Calculated properties

| Compound | Symmetry | Functional | Remark | Result |
|---|---|---|---|---|
| CoAu4Ni2Cu | P4mm | HSE06 | doubtful: the cell isn't fully relaxed | volume 15.1 Å3/atom |
| KSrHgBi | F-43m | HSE06 | - | calculated E<sub>g</sub> 1.07 eV |
| orthorhombic Ba<sub>3</sub>CaS<sub>4</sub> | Cmmm | r2SCAN+rVV10 | - | energy above the hull (EAH) 56 meV atom⁻¹; E<sub>coh</sub> 5.05 eV/atom; calculated density 3.99 g/cm³ |
| F-43m ZnS(110) on Pm-3m SrTiO3(110), fit 4 | - | r2SCAN+rVV10 | - | separation work 0.546 J/m^2; shortest interatomic distance across the interface 2.00 Å; interface dipole potential step ΔV 1.11 eV |